First-principles data

DFT (r2SCAN) run on AgPd5P [P4/mmm, no. 123] finished: ρ(300 K) = 9.7 μΩ-cm